Simulation summary

compound & space group & method & remark & energy of formation [eV/atom] & experiment \\
\hline
Ag$_{2}$Al & Cmcm, #63 & r2SCAN+rVV10 & - & -0.1 & - \\
CsSnSb & P6$_{3}$mc, #186 & MACE-MPA-0 (machine-learned potential) & - & -0.3 & - \\
LiTlMoO$_{4}$ & Cm, #8 & r2SCAN meta-GGA & - & -2.0 & - \\
ordered Hf$_{0.5}$Zr$_{0.5}$O$_{2}$ & I$\bar{4}$m2, #119 & r2SCAN meta-GGA & - & -3.7 & - \\
Pt$_{5}$ZnAl$_{2}$ & Cmmm, #65 & r2SCAN meta-GGA & - & -0.8 & - \\
Ce$_{3}$UB$_{3}$C$_{5}$ & Pmm2, #25 & GGA-PBEsol & - & -0.3 & - \\
Mg$_{2}$TiGeN$_{4}$ & Pmn2$_{1}$, #31 & r2SCAN meta-GGA & - & -1.1 & - \\
Ti$_{2}$Fe$_{2}$Rh$_{2}$InAl & P$\bar{4}$m2, #115 & r2SCAN meta-GGA & - & -0.5 & - \\
Ti3Mo3C4N2 & P4mm & SG4 & - & -0.7 & - \\
Ba$_{3}$ThSe$_{7}$ & Imm2, #44 & HSEsol & - & -1.9 & - \\
Y$_{5}$ZrRh$_{6}$ & Immm, #71 & r2SCAN meta-GGA & - & -0.9 & - \\
Sn$_{2}$AsSe$_{4}$ & Cc, #9 & r2SCAN+rVV10 & - & -0.3 & - \\
Sc$_{4}$Ag$_{3}$Al & P4/mmm, #123 & r2SCAN meta-GGA & - & -0.3 & - \\
InAl$_{2}$Ga$_{2}$Sb$_{3}$As$_{2}$ & Cm, #8 & SevenNet-l3i5 (machine-learned potential) & - & -0.2 & - \\
V$_{2}$O$_{3}$ & P$\bar{1}$, #2 & r2SCAN+U & - & -2.5 & V2O3 (R-3c): formation enthalpy -1228 kJ/mol (298 K) \\
Y$_{4}$OsCl$_{4}$ & C2/c, #15 & r2SCAN+rVV10 & - & -1.8 & - \\
Tl$_{2}$Mn$_{3}$Te$_{6}$ & C2/m, #12 & r2SCAN+rVV10 & - & -0.4 & - \\
Ti$_{2}$TaSi$_{2}$ & P4/mbm, #127 & HSE06 hybrid DFT & - & -0.8 & - \\
C6H10Cl2Cu2N2O2 & C2/c & r2SCAN+rVV10 & - & -0.3 & - \\
MgWRu$_{2}$ & P4/mmm, #123 & r2SCAN meta-GGA & - & -0.1 & - \\
Ba2RuCoO6 & Fm-3m & r2SCAN meta-GGA & doubtful: it includes the strain energy of another functional's geometry & -2.1 & - \\
PbO & P4/nmm & HSEsol & - & -1.1 & formation enthalpy -219 kJ/mol (litharge, 298 K) \\
spinel LiCrGeO$_{4}$ & Imma, #74 & r2SCAN+U & - & -2.2 & - \\
TiMo2Ni9 & Fmmm & r2SCAN meta-GGA & - & -0.2 & - \\